Calculated properties

With MACE-MPA-0 (machine-learned potential), we obtain for cubic V14PdIr [Pm-3m] a volume of the conventional unit cell (16 atoms) of 216.4 Å³.
Calculations on Heusler Ru2MnSi with BEEF-vdW yield a volume of the conventional unit cell (16 atoms) of 208.0 Å³.
Calculations on tetragonal IrOsO4 [I41md] with DFT (r2SCAN) yield a volume of the conventional unit cell (24 atoms) of 255.4 Å³ and a volume per atom of 10.64 Å³.
Calculations on orthorhombic TiNiSi [Pnma] with DFT-PBEsol yield a volume of the conventional unit cell (Z = 4) of 153.7 Å³.
Calculations on titanium(IV) oxide (anatase) with DFT (r2SCAN) yield a volume of the conventional unit cell of 137.6 Å³, a number of formula units Z of 4 and a volume per atom of 11.47 Å³.
With GFN1-xTB (tight binding), we obtain for tetragonal Ge2SiC [P-4m2] a volume of the conventional unit cell of 71.81 Å³ and a number of formula units Z of 1.
With DFT-PBEsol, we obtain for monoclinic AlGaSe3 [C2/m] a volume of the conventional unit cell of 449.7 Å³, a number of formula units Z of 4 and a volume per atom of 22.48 Å³.
Calculations on tetragonal ZnIn2SnAs4 [I-42m] with DFT (LDA) yield a volume of the conventional unit cell (16 atoms) of 411.3 Å³.
Calculations on Sc3Ru2PdIn3 [P-62m] with PET-OMAD-S (machine-learned potential) yield a volume of the conventional unit cell (9 atoms) of 166.2 Å³ and a volume per atom of 18.47 Å³.
Calculations on rhombohedral BeMg3Se4 [R3m] with DFT-PBEsol yield a volume of the conventional unit cell (hexagonal axes) of 569.4 Å³, a number of formula units Z of 3 and a volume per atom of 23.73 Å³.
Calculations on monoclinic AgAu2TeSe3Br [Cm] with hybrid DFT (HSE06) (remark: doubtful: it relaxed to a cell whose proportions differ from the given one's by over 8%) yield a volume of the conventional unit cell of 476.5 Å³, a number of atoms in the cell of 16 and a volume per atom of 29.78 Å³.
Calculations on tetragonal PdCuAsO [P4/nmm] with DFT-PBEsol yield a volume of the conventional unit cell (8 atoms) of 130.0 Å³.
Calculations on hexagonal Fe3Sn with DFT-PBE yield a volume of the conventional unit cell (Z = 2) of 111.5 Å³.
With DFT-PBE, we obtain for ZrPtSi [F-43m] a volume of the conventional unit cell (12 atoms) of 230.4 Å³.
Calculations on monoclinic Mg4CdHgCu2Se8 [Pm] with DFT-PBEsol yield a volume of the conventional unit cell of 400.0 Å³ and a number of atoms in the cell of 16.
Calculations on KNaCrF5 [Cmcm] with PBE+U yield a volume of the conventional unit cell of 489.9 Å³ and a number of formula units Z of 4.
Calculations on Rb4CdAsP [R3m] with r²SCAN+D3(BJ) yield a volume of the conventional unit cell (hexagonal axes, 21 atoms) of 856.4 Å³.
With optB88-vdW, we obtain for monoclinic potassium metasilicate [P21/c] a volume of the conventional unit cell of 1201 Å³ and a number of atoms in the cell of 72.
Calculations on alpha-perfluoromethane [C2/c] with DFT (LDA) yield a volume of the conventional unit cell of 220.0 Å³, a number of formula units Z of 4 and a volume per atom of 11.00 Å³.
With DFT (r2SCAN), we obtain for HfC3 [P-3] a volume of the conventional unit cell (48 atoms) of 487.2 Å³.
With PBEsol+D3(BJ), we obtain for elpasolite Cs2NaLaCl6 [Fm-3m] a volume of the conventional unit cell (40 atoms) of 1234 Å³.
Calculations on rhombohedral HgCd4SSe4 [R3m] with PET-OMAD-S (machine-learned potential) yield a volume of the conventional unit cell (hexagonal axes, 30 atoms) of 826.8 Å³.
Calculations on rhombohedral La4Ag2InAl [R-3m] with DFT (r2SCAN) yield a volume of the conventional unit cell (hexagonal axes) of 697.0 Å³ and a number of formula units Z of 3.
Calculations on tetragonal TaNi2 [I4/mmm] with MACE-MPA-0 (machine-learned potential) yield a volume of the conventional unit cell (6 atoms) of 80.31 Å³.